Computed values

Formula & Functional & Remark & Result \\
\hline
Fe(110) in contact with K2NiF4-type Sr$_{2}$TiO$_{4}$(001) & r2SCAN+rVV10 & the interface didn't stay intact & interlayer distance at the interface 1.31 angstrom \\
CuAu(101) in contact with HfO$_{2}$(001) (baddeleyite type) & r2SCAN+rVV10 & - & interlayer distance at the interface 1.88 angstrom \\
CuZn(110) in contact with Hf-terminated orthorhombic perovskite-type SrHfO$_{3}$(101) & r2SCAN+rVV10 & - & interlayer distance at the interface 2.29 angstrom \\
Ir(111) in contact with anti-rutile-type Ti$_{2}$N(111) & r2SCAN+rVV10 & - & interlayer distance at the interface 2.17 angstrom \\
Pd(111) in contact with trigonal boria-type B$_{2}$O$_{3}$(01−11) & r2SCAN+rVV10 & - & interlayer distance at the interface 2.36 angstrom \\
Cu(111) in contact with orthorhombic perovskite-type SrHfO$_{3}$(001) & r2SCAN+rVV10 & - & interlayer distance at the interface 1.90 angstrom \\
Sc(0001) in contact with orthorhombic perovskite-type LaScO$_{3}$(100) & r2SCAN+rVV10 & - & interlayer distance at the interface 1.33 angstrom \\
NiAl(110) in contact with rock salt-type HfC(110) & r2SCAN+rVV10 & - & interlayer distance at the interface 2.07 angstrom \\
Ag(111) in contact with rhombohedral trifluoride-type AlF$_{3}$(11−20) & r2SCAN+rVV10 & - & interlayer distance at the interface 2.70 angstrom \\
Ru(0001) in contact with β-YF3-type YF$_{3}$(001) & r2SCAN+rVV10 & - & interlayer distance at the interface 2.17 angstrom \\
Ru(0001) on TiSi2(111) (C54 structure) & r2SCAN+rVV10 & - & interlayer distance at the interface 1.62 angstrom \\
CuZn(110) in contact with BaO-terminated cubic perovskite-type BaSnO$_{3}$(001) & r2SCAN+rVV10 & - & interlayer distance at the interface 2.81 angstrom \\
TiAl(101) in contact with Ta-terminated ε-Fe2N-type Ta$_{2}$N(10−11) & r2SCAN+rVV10 & - & interlayer distance at the interface 1.61 angstrom \\
K(110) in contact with rock salt-type TiC(110) & r2SCAN+rVV10 & - & interlayer distance at the interface 2.40 angstrom \\
Ni(001) in contact with TiO$_{2}$(100) (rutile type) & r2SCAN+rVV10 & - & interlayer distance at the interface 1.46 angstrom \\
Ti(0001) in contact with TiSi$_{2}$(111) (C54 type) & r2SCAN+rVV10 & - & interlayer distance at the interface 1.54 angstrom \\
antimonene monolayer in contact with TaN(100) & r2SCAN+rVV10 & the sheet didn't stay whole & equilibrium interlayer distance d$_{eq}$ 2.80 angstrom; work function Φ of the contact 3.14 eV; vacuum level with the sheet relative to that without it 0.871 eV \\
Ni(001) in contact with ilmenite-type ZnTiO$_{3}$(10−14) & r2SCAN+rVV10 & - & interlayer distance at the interface 1.35 angstrom \\